Calculated properties

* Pd14GaAl (P4/mmm): r2SCAN ε2 at 0.5 eV excluding the intraband (Drude) term 89, ε2 at 0.75 eV excluding the intraband (Drude) term 62, ε2 at 1 eV excluding the intraband (Drude) term 47, ε2 at 1.25 eV excluding the intraband (Drude) term 36, ε2 at 1.5 eV excluding the intraband (Drude) term 28, ε2 at 2 eV excluding the intraband (Drude) term 19
* MgHf2Ga9 (P4/mmm): r2SCAN ε2 at 0.5 eV excluding the intraband (Drude) term 151, ε2 at 0.75 eV excluding the intraband (Drude) term 71, ε2 at 1 eV excluding the intraband (Drude) term 46, ε2 at 1.25 eV excluding the intraband (Drude) term 37, ε2 at 1.5 eV excluding the intraband (Drude) term 34, ε2 at 2 eV excluding the intraband (Drude) term 30